Calculations on cubic intermetallic Yb₂CdPb [Fm3̄m] with r²SCAN yield a magnetic moment per formula unit of 0.00 μB.

Calculations on Al2TeO6 [P42/mnm] with HSE06 yield a magnetic moment per formula unit of 0.00 μB.

With HSEsol, we obtain for tetragonal intermetallic Co₂FePd₅ [I4/mmm] (remark: another spin order may be lower) a total magnetic moment of 9.47 μB/formula unit.

Calculations on orthorhombic intermetallic Y₁₂FeCo₄Pb [Immm] with r²SCAN yield a net magnetic moment of 0.00 μB/formula unit.

With r²SCAN, we obtain for cubic Lu₃InB (lutetium indium boride) [Pm3̄m] a total spin moment of 0.00 μB/formula unit.

Calculations on trigonal YbReMnSb₂ (ytterbium rhenium manganese antimonide) [P3m1] with MS2 (remark: 4f moments left out; another spin order may be lower) yield a magnetic moment of 3.01 μB per formula unit.

Calculations on orthorhombic MgCoSb₂ (magnesium cobalt antimonide) [Pnma] with r2SCAN+rVV10 yield a total magnetic moment of 0.4 μB per formula unit.

With r2SCAN+U, we obtain for cubic LiAg₂CeF₆ (lithium silver cerium fluoride) [Fm3̄m] (remark: the magnetic order is undecided) a total spin moment of 0.8 μB/formula unit.

With r²SCAN, we obtain for WFeSn [F-43m] a total magnetic moment of 0.00 μB/formula unit.

Calculations on monoclinic LiAg₂TiCl₆ (lithium silver titanium chloride) [C2/m] with r2SCAN+U+rVV10 (remark: the magnetic order is undecided) yield a total magnetic moment of 1.0 μB per formula unit.

With r2SCANh, we obtain for tetragonal YAgTe₂ (yttrium silver telluride) [P4̄2₁m] a net moment per formula unit of 0.00 μB.

Calculations on tetragonal Sr₂AlO₄ (strontium aluminum oxide) [I4/mmm] with r²SCAN yield a total magnetic moment of 1.00 μB/formula unit.

With r²SCAN, we obtain for α-caesium chromium triiodide a net magnetic moment of 4.0 μB/formula unit.

Calculations on orthorhombic BaMnNiSbAs [C222₁] with PBEsol+SOC (remark: another spin order may be lower) yield a total spin moment of 3.02 μB per formula unit.

With r2SCAN+U, we obtain for rhombohedral scandium(III) oxide [R3̄c] a total magnetic moment per formula unit of 0.00 μB.

With r2SCAN+rVV10, we obtain for monoclinic europium trichloride [P2₁/m] a total magnetic moment of 6.0 μB per formula unit.

Calculations on WTcCl7 [C2/m] with r2SCAN+U+rVV10 yield a total magnetic moment per formula unit of 6.00 μB.

With HSE06, we obtain for trigonal Ca₃Fe₂PbO₉ (calcium iron lead oxide) [P3̄m1] (remark: another spin order may be lower) a magnetic moment per formula unit of 6.03 μB.

Calculations on trigonal intermetallic RuCo₆Ag₃ [P3m1] with HSE06 (remark: another spin order may be lower) yield a total magnetic moment per formula unit of 14.32 μB.

With r2SCAN+rVV10, we obtain for tetragonal Rb₂SnPo₅ [I4/mcm] a total spin moment of 0.00 μB per formula unit.

With r²SCAN, we obtain for cubic NbFeAs (niobium iron arsenide) [F4̄3m] a total magnetic moment of 0.00 μB/formula unit.

With r2SCAN+U, we obtain for NiGe(BO3)2 [R-3] (remark: the magnetic order is undecided) a magnetic moment of 2.0 μB per formula unit.

With RPBE, we obtain for MnIr3Si4 [R3] (remark: another spin order may be lower) a total magnetic moment of 1.98 μB per formula unit.

With r²SCAN, we obtain for RuFeCoGa [P-42m] (remark: another spin order may be lower) a total spin moment per formula unit of 4.73 μB.